DFT results

Ti3Mn2Ag [P4/mmm, No. 123] by revTPSS -> conventional cell volume 85.26 Å³, number of atoms in the cell 6
Zr3IrCuNiAl3 [P-6, No. 174] by WC -> conventional cell volume 147.0 Å³, number of formula units Z 1